Simulation summary

Ge (110) covered by Ni3Ge by r2SCAN -> interface energy E_int 0.81 J/m2
monoclinic AgAuP3 in C2/m, (111) surface plane, outermost layer a half-occupied layer of Ag, subsurface P, from the bulk band edges by r2SCAN -> surface electron affinity 4.67 eV